Simulation summary

Fe2O2(CO3) (Cc) by GGA-PBE => unit cell volume (Z = 4) 370.2 Å³, volume per atom 11.57 Å³
L21 YPd2In by r²SCAN => unit cell volume (16 atoms) 309.1 Å³
GeSi6C7 (I-4m2) by GGA-PBE => unit cell volume (Z = 2) 300.4 Å³, volume per atom 10.73 Å³
NdRuO3 (Pm-3m) by LAK => unit cell volume (Z = 1) 63.87 Å³
FeTi3Nb2O12 (Pmna) by r2SCAN+U => unit cell volume (36 atoms) 397.1 Å³
NaBS2 (R-3c) by r²SCAN => unit cell volume (hexagonal axes) 1474 Å³, number of atoms in the cell 72
Mn4GaC (I422) by r²SCAN (remark: not the ground state; doubtful) => unit cell volume 121.1 Å³, number of atoms in the cell 12
ReMo2Te6 (C2/m) by rVV10 => unit cell volume 482.1 Å³, number of formula units Z 2, volume per atom 26.78 Å³